Calculated properties

With r2SCAN, we obtain for V4ZnGeC2 (space group P-6m2) a reflectance at 450 nm of 46 %, a reflectance at 550 nm of 49 %, a reflectance at 633 nm of 58 % and a reflectance at 650 nm of 57 %.
With HSE06, we obtain for SrAgBi (space group P63mc) a calculated band-gap energy of 0.00 eV.
With LDA, we obtain for InSbSSe2 (space group P3m1) (-0.5% uniaxial strain along [11-20]) an E_strain of 0.164 meV atom⁻¹, a stress along the uniaxial loading direction (positive for tension) of -0.363 GPa and a mh* (harmonic average over directions) of 0.483 mₑ.
With r2SCAN with HSE06 band edges, we obtain for interstitial Ta in LaTa3O9 (space group Pnma) (remark: further charges may be stable) an ε(+5/+3) − Ev of 2.82 eV and an Ec − ε(+5/+3) of 1.48 eV.
With mTASK, we obtain for Al2Te5 (space group C2/m) a calculated band-gap energy of 0.00 eV.
With r2SCAN, we obtain for Mg2Co5SiB2 (space group P4/mbm) an electric field gradient Vzz at B of 0.10 ×10²¹ V/m², a boron electric field gradient (EFG) asymmetry parameter of 0.02, a magnitude of e²qQ/h at the B site of 0.094 MHz and a maximum boron nuclear quadrupole resonance (NQR) frequency of 0.047 MHz.
With r2SCAN, we obtain for the MgSnAsP(021) surface (space group Cc) a surface energy per unit area of 0.73 J/m^2.
With r2SCAN, we obtain for Fr3Pb2F7 (space group I4/mmm) a ΔHf of -2.69 eV atom⁻¹.
Calculations on F incorporated on the Te sublattice in Cu2CdSnTe4 (space group I-42m) (in the growth that favours it most) with r2SCAN+rVV10 with HSE06 band edges yield an E_form (EF at midgap) of 1.68 eV.
With r2SCAN, we obtain for Sc3VO6 (space group R3) a ΔHf of -3.52 eV atom⁻¹.
Calculations on Al incorporated on the Si sublattice in ZnSiAsP (space group Cc) with HSE06 yield an ε(0/-1) − Ev of 0.03 eV and an Ec − ε(0/-1) of 1.78 eV.
With r2SCAN+U, we obtain for ZnVO3 (space group P-1) an atomic volume of 10.4 Å³ per atom.
Calculations on Pm-3m ScPt3(100) on Amm2 BaTiO3(100) with r2SCAN+rVV10 (remark: this method failed a lab check: work of separation) yield an ideal work of separation (W_sep) of 2.24 J/m^2.
With r2SCAN+D4, we obtain for double perovskite Ba2EuSbO6 a ΔHf of -2.80 eV atom⁻¹.
Calculations on CsLi2BiBr6 (space group R-3) with r2SCAN yield a static εr of 9.4.
With r2SCAN+U+rVV10, we obtain for Mn2SnCl6 (space group P-31m) a density ρ of 3.28 g/cm³ and a ΔE vs. competing phases of 22 meV atom⁻¹.